Computed values

When Au2CuAl in Fm-3m is calculated with DFT-r2SCAN (remark: metallic, and in good metals electrons carry most of the heat), the B/G ratio is 5.28, the longitudinal wave speed c_L is 3.81 km s⁻¹, the speed of sound (transverse waves) is 1.48 km s⁻¹, the Debye sound velocity v_D is 1.68 km s⁻¹, the Debye temperature θ_D is 202 K and the κ_min is 0.62 W/m·K.
When orthorhombic AlCu5AgRh in Pmm2, #25 is calculated with SevenNet-l3i5 (machine-learned potential), the lowest optical phonon frequency at Γ (imaginary shown as negative) is 91.59 1/cm.
We ran DFT-r2SCAN on orthorhombic Sn4PtPdLa2 in Amm2, #38 and found that its density of states at the Fermi level with spin-orbit coupling is 0.42 per eV per atom.
When orthorhombic Hf2BC in Cmcm, #63 is calculated with DFT-r2SCAN, the ⟨q_Bader⟩(Hf) is 1.79 e, the ⟨q_Bader⟩(B) is -1.38 e and the ⟨q_Bader⟩(C) is -2.20 e.
When trigonal CrMn2O6 in P-31m, #162 is calculated with r2SCAN+U, the J_s is 0.28 T and the electron spin polarisation at ε_F is 100 %.
When orthorhombic In4Mg4Ca3 in Immm, #71 is calculated with DFT-r2SCAN, the v_F,rms is 0.53 ×10⁶ m/s, the ω_log is 9.9 meV, the α²F(ω)/ω-weighted RMS phonon energy is 14 meV, the electron-phonon coupling constant λ times mean square phonon energy is 88 meV², the energy below which phonons contribute 50% of the EPC constant λ is 9.2 meV and the maximum phonon energy is 33 meV.
We ran r2SCAN+rVV10 on hexagonal Ta3SrSe6 in P6_3/mcm, #193 and found that its C_abs/V of a small sphere in water (400–700 nm) is 7.7 μm²/μm³ and its C_abs/V of a small sphere in water (700–1350 nm) is 0.37 μm²/μm³.
We ran DFT (LDA) on tetragonal Sn2Zn4CdMg5 in I4/mmm, #139 ((001) plane strained biaxially by +0.8%) and found that its D(E) averaged from about 0.4 eV below to about 0.4 eV above E_F is 0.341 states/eV per atom.
We ran DFT-PBEsol on LiZrIrPb in F-43m and found that its bulk modulus K is 140 GPa.
We ran r2SCAN+rVV10 on monoclinic Ca5SrSe6 in C2/m, #12 and found that its electron band mass is 0.40 m₀.
When scheelite thulium vanadate is calculated with r2SCAN shifted to the HSE06 gap, the ordinary index n_o at 589 nm (E ⊥ c) is 2.30 and the c-axis refractive index at 589 nm is 2.15.
When Cr2VO6 in Pbcn is calculated with r2SCAN+U, the ħω_p is 0.41 eV, the root-mean-square Fermi velocity is 1.11 ×10⁵ m/s, the ρλ is 380 ×10⁻¹⁶ Ω m², the lowest plasma frequency ω_p is 0.16 eV, the maximum plasma energy ħω_p is 0.55 eV and the ρλ product along the best axis is 226 ×10⁻¹⁶ Ω m².
We ran DFT-r2SCAN on hexagonal SnTaNi2 in P6_3/mmc, #194 and found that its L* is 77, its a* value is -4, its b* is 2 and its C*_ab is 5.
When BiSn4Se5 in I4 is calculated with r2SCAN+rVV10 (remark: elastically unstable), the density is 6.54 g/cc.
When monoclinic Ti4CaSr3O12 in C2, #5 is calculated with DFT-r2SCAN, the volume is 11.8 A^3/atom.
We ran DFT-r2SCAN on Zr3NiBi in P21/m and found that its reflectivity for light of wavelength 450 nm is 45 %, its reflectivity for light of wavelength 550 nm is 47 %, its reflectivity for light of wavelength 633 nm is 48 % and its reflectivity for light of wavelength 650 nm is 48 %.
We ran HSE06 with spin–orbit coupling on triclinic W2CuBiO8 in P-1, #2 and found that its undoped conductivity σ divided by scattering time τ at 900 K is 0.00017 ×10¹⁸ per Ω m s.
We ran DFT (LDA) on rhombohedral Al5In2P3As4 in R3m, #160 and found that its hole conductivity effective mass (directional harmonic mean) is 0.287 m₀.
We ran r2SCAN+D4 on trigonal ZrSc2N2 in P-3m1, #164 and found that its shear modulus G is 72 GPa and its Young's modulus is 186 GPa.
When TiTa2Rh5 in Pbam is calculated with DFT-r2SCAN, the ħω_p is 2.42 eV, the root-mean-square Fermi velocity is 2.11 ×10⁵ m/s, the ρλ is 19.4 ×10⁻¹⁶ Ω m², the lowest plasma frequency ω_p is 2.13 eV, the maximum plasma energy ħω_p is 2.67 eV and the ρλ product along the best axis is 16.2 ×10⁻¹⁶ Ω m².
When orthorhombic La2OS2 in Ibam, #72 is calculated with DFT-HSE06, the calculated smallest direct gap is 2.19 eV and the calculated E_gap with SO coupling is 1.88 eV.
When Be2HgZnS4 in R3m is calculated with DFT-PBEsol (remark: doubtful), the ε_s is 11.4.
When the (010) surface of BaHOCl in Pnma (7.1 Å film) is calculated with DFT-HSE06, the calculated bandgap energy is 5.46 eV.
We ran DFT-HSE06 on a lithium-for-gallium substitution (Li_Ga) in rhombohedral indium gallium zinc oxide in R3m, #160 and found that its ε(−/2−) − E_v is 1.59 eV and its E_c − ε(−/2−) is 1.44 eV.
When triclinic CoAgF4 in P-1, #2 is calculated with DFT-HSE06, the calculated smallest direct gap is 2.01 eV.
We ran DFT-r2SCAN on NiPd3P2 in Ibam and found that its volume is 14.1 A^3/atom.
When Cd substituting for Ta in L12 TaRh3 in Pm-3m (1 in 8) is calculated with DFT-r2SCAN, the D(E) averaged from about 0.4 eV below to about 0.4 eV above E_F is 0.647 states/eV per atom.
When tetragonal CrPbF4 in I4/mcm, #140 is calculated with r2SCAN+U, the hole effective density of states (Nv) at room temperature is 1.4e+21 cm^-3, the splitting between the top valence band and the next same-spin band is 0.00 eV and the depth of the opposite-spin valence-band top below the VBM is 2.09 eV.
We ran DFT-r2SCAN on InAs3 in R-3m and found that its normalized first moment of the occupied As 4p projected density of states about E_F is -3.03 eV.
When the 119Sn Mössbauer spectrum of BaMg4Sn3 in P4/mmm is calculated with DFT-r2SCAN, the site-averaged isomer shift δ_IS (CaSnO3 or SnO2 reference) is 1.80 mm/s.
When Th4Cm3O14 in C2/m is calculated with r2SCAN shifted to the HSE06 gap, the static refractive index n(0) is 2.37, the high-frequency dielectric constant is 5.61, the RI at 589 nm is 2.49, the birefringence Δn at long wavelengths is 0.027, the optical anisotropy Δn (589 nm) is 0.154 and the direct absorption onset at α = 1 μm⁻¹ is 1.49 eV.
We ran DFT-r2SCAN on rhombohedral MgCd3S2Te2 in R3m, #160 and found that its lowest optical phonon frequency at Γ (imaginary shown as negative) is 25.48 1/cm.